First-principles data

Calculations on SnSr2Zn2 [C2/m] with r²SCAN yield an absorption cross section per unit volume of a small sphere in water from 400 to 700 nm of 17 μm²/μm³ and an absorption cross section per unit volume of a small sphere in water from 700 to 1350 nm of 6.2 μm²/μm³. Calculations on CrSbS3 [P21/m] with r²SCAN+rVV10 yield a magnetic moment of 0.60 μ_B/atom. With r²SCAN+rVV10 with HSE06 band edges, we obtain for a vacancy on the selenium sublattice in ordered BaSe0.8S0.2 [Immm] (Wyckoff 4j, x = 0.5, y = 0, z = 0.3) (remark: further charges may be stable) a zero-phonon line for hole capture in charge state +1 of 1.55 eV and an average phonon energy for hole capture in charge state +1 of 15 meV. Calculations on BiIn2O8Sb [Cmmm] with r²SCAN yield an electric field gradient Vzz at Bi of 34.6 ×10²¹ V/m², a bismuth electric field gradient (EFG) asymmetry parameter of 0.78, a Bi NQCC (absolute value) of 353 MHz, a highest-frequency Bi NQR line of 55.8 MHz, an electric field gradient Vzz at In of -5.66 ×10²¹ V/m² and an indium electric field gradient (EFG) asymmetry parameter of 1. With MACE-MPA-0 (machine-learned potential), we obtain for a selenium-on-bromine substitution (3-fold site) in ordered Cs0.6Li0.4Br [Cm] (sublattice concentration 1/15) a substitutional energy of 2.25 eV. With r²SCAN, we obtain for AgO3Ru [R-3] a F_vib including zero-point energy at 50 K of 58 meV atom⁻¹, a F_vib including zero-point energy at 100 K of 55 meV atom⁻¹, a F_vib including zero-point energy at 200 K of 43 meV atom⁻¹, a F_vib including zero-point energy at 298 K of 22 meV atom⁻¹, a F_vib including zero-point energy at 600 K of -79 meV atom⁻¹ and a F_vib including zero-point energy at 1000 K of -269 meV atom⁻¹. Calculations on BaSr2Zn3 [P4/mmm] with r²SCAN yield a calculated VBM–CBM gap of 0.00 eV. With r²SCAN, we obtain for TlBS3 [P21/c] a Tl a-axis RMS displacement at 298 K of 0.214 Å, an rms vibrational amplitude of Tl in the b direction at 298 K of 0.224 Å, an rms displacement of Tl along c at 298 K of 0.203 Å, a B a-axis RMS displacement at 298 K of 0.129 Å, an rms vibrational amplitude of B in the b direction at 298 K of 0.132 Å and an rms displacement of B along c at 298 K of 0.103 Å. Calculations on AlH5K2 [P4/mmm] with HSE yield a bulk modulus B0 of 21 GPa. With HSE, we obtain for ordered Hf0.5Zr0.5O2 [Cmmm] an atomic volume of 12.7 Å³ per atom. With r²SCAN+rVV10, we obtain for stannite-type CdCu2SnTe4 (at a temperature of 300 K) a cubic force at classical thermal amplitudes (% of harmonic) of 22, a 100 × τ_4ph⁻¹/τ_total⁻¹ for heat-carrying modes of 19 and a percentage of lattice thermal conductivity from wave-like tunnelling of 2. Calculations on Cs3AlO3 [P21/c] (temperature: 300) with Boltzmann equation in the hybrid HSE06 yield a direction-averaged lattice thermal conductivity κ_lat at 300 K from the HSE06 phonon BTE of 0.49 W/mK, a lattice contribution to the thermal conductivity at 300 K, minimized over direction (Boltzmann equation, HSE06 hybrid functional) of 0.36 W/mK, a max/min LTC anisotropy at 300 K (DFT-HSE06 + BTE) of 1.81, a mean relative phonon linewidth at 300 K (HSE06) of 6.8 % and a fraction of the lattice thermal conductivity due to wave-like tunneling at 300 K with the HSE06 hybrid functional of 42 %. Calculations on Cr substituting for Mn in KMnCl3 [P-1] (1 in 6) with r²SCAN yield a mean dopant–neighbour distance over the 4 closest atoms of 2.354 Å and a volume change per atom of 7.521 %. With r²SCAN+rVV10, we obtain for CeCl4GdH2 [P-6m2] a density of states effective mass for electrons of 15 m_e, an effective conduction band density of states (300 K) of 1.5e+21 cm⁻³, an E(next same-spin CB) − E(lowest CB) of 0.00 eV, a m*_DOS,h of 18 m_e, an effective density of states at the valence band edge at 300 K of 1.9e+21 cm⁻³ and an E(VB) − E(VB−1) in the spin channel of the valence-band maximum of 0.00 eV. With r²SCAN, we obtain for B2CaRh3 [P6/mmm] an ω_max of 684 cm-1, an average phonon frequency of 276 cm-1, an equivalent Debye temperature for the first phonon frequency moment of 529 K, a largest phonon DOS gap of 50 cm-1, a ZPE of 51.2 meV atom⁻¹ and a specific heat at constant volume at 298 K of 0.340 kJ/(kg K). Calculations on NSSc4 [C2/m] with r²SCAN yield a Sc 3d projected DOS at the Fermi level (states/eV per Sc atom) of 0.48, a N 2p projected DOS at the Fermi level (states/eV per N atom) of 0.017 and a S 3p projected DOS at the Fermi level (states/eV per S atom) of 0.023. With r²SCAN, we obtain for Co5Ge4Y2 [Fmmm] an E_form of -0.37 eV per atom. Calculations on Cu5Na8O10 [Cm] with r²SCAN yield an energy above the ground-state hull of 0.0 meV atom⁻¹, an atomization energy per atom of 3.68 eV per atom and a ρ of 3.67 g cm⁻³. With r²SCAN0, we obtain for CsSbSe2 [P2_1/c] an E_form of -0.87 eV per atom. Calculations on Ca3GeN [Pm-3m] with r²SCAN (remark: the magnetic order is undecided) yield a magnetic moment of 0.11 μ_B/atom. With r²SCAN+rVV10, we obtain for WSi2(110) [I4/mmm] covered by Si3N4(0001) [P6_3/m] (remark: this method missed its lab check) a static relative permittivity of the film normal to the interface of 7.77. Calculations on ZrZnIn [P63/mmc] with r²SCAN yield a per-atom electron population of the occupied In(5p) states of 2.9 and a centroid of the occupied In 5p PDOS (EF = 0) of -2.87 eV. Calculations on La4O12Zr3 [P-1] with r²SCAN yield a density of states effective mass for electrons of 2.9 m_e, an effective conduction band density of states (300 K) of 1.2e+20 cm⁻³, an energy offset of the second conduction band from the first of 0.13 eV, a mh of 5.5 m_e, a m*_DOS,h of 9.1 m_e and an effective density of states at the valence band edge at 300 K of 6.8e+20 cm⁻³. Calculations on Cl3HgTl(010) [Pnma] (8.6 Å thick film) with GGA-PBEsol yield a surface electron affinity of 3.86 eV. Calculations on FHO [P2_12_12_1] with HSE06+D3 yield a calculated VBM–CBM gap of 6.44 eV. Calculations on a configurationally random alloy of ZrIr0.25Pd0.75Ge [Pnma] with r²SCAN yield an atomic volume of 17.0 Å³ per atom. With r²SCAN, we obtain for the Hf 4f core level of Hf3ZrO8 [P1] (reference: hafnium, in space group 194) a VBM-referenced binding energy (BE) of 14.35 eV, a core-level ΔEb of 0.15 eV, an initial-state contribution to the binding energy shift of -1.76 eV and a final-state contribution to the core-level shift of 1.91 eV. With r²SCAN with HSE06 band edges, we obtain for an aluminum-on-germanium substitution in yavapaiite-type BaGeO8P2 [C2/m] (remark: further charges may be stable) a (−1/0) level relative to the valence band maximum of 1.64 eV and a (−1/0) level's depth below the conduction band minimum of 4.90 eV. Calculations on AlBiCu2S4 [I-42m] with r²SCAN (remark: has imaginary modes; without LO-TO splitting) yield a maximum zone-center phonon frequency (no LO-TO splitting) of 428 cm-1. With HSE, we obtain for BO2SeY(130) [Cmc2_1] (terminated by Se over O, from the bulk band edges) a VBM depth below vacuum of 6.59 eV. With r²SCAN, we obtain for Sr2YRh4Sn3 [P-4m2] a Re εr at 633 nm wavelength of 2.7 and an imaginary part of the dielectric function at 633 nm of 16. Calculations on a hydrogen interstitial defect in Bi7O18Ta3 [P1] with HSE yield a (−1/+1) level relative to the valence band maximum of 2.85 eV and a (−1/+1) level's depth below the conduction band minimum of 0.81 eV.